Computed values

Crystal, Symmetry, Case, measured, Method, Remark, Computed band gap [eV]
HgZnSeTe, Pmm2, -, -, PBEsol, -, 0.00
orthorhombic SnSi5C6, #25, -, -, DD-PBE0, -, 1.64
rhombohedral BiMg2InO6, #146, -, -, HSE06, -, 2.60
AlTaO4, Pbcn, -, -, DD-r2SCANH with spin-orbit coupling, -, 5.84
CuAu-ordered GaAlAs2, P-4m2, -, -, HSE06, -, 1.88
beta-ZrSi, Cmcm, -, "ZrSi (phase not stated): band gap 0 eV (metallic, no gap)", r2SCAN-L, -, 0.00
monoclinic AgGeSbSe3, #9, -, -, an optimally tuned hybrid with spin-orbit coupling, -, 1.18
triclinic BiMoO4, #2, -, -, HSE06, -, 1.79
triclinic C6H13NO3, #2, -, -, HSE06, -, 6.51
Na2Au, I4/mcm, -, -, r2SCAN+rVV10, -, 0.00
In2O (indium(I) oxide), -, atomically thin sheet, -, HSE06, -, 0.00
tetragonal Ag9Cu, #83, -, -, HSE06, -, 0.00
monoclinic AgBr2Cl6, #15, -, -, HSE06, -, 1.37
triclinic AgCuCl6, #2, -, -, HSE06, -, 1.61
orthorhombic RbLiNd2S4, #63, -, -, HSE06, 4f levels left out, 2.62
trigonal Ni2Pd4Cu3Sn3, #156, in the Ni2Ag4Cu3Sn3 lattice, -, LAK, -, 0.00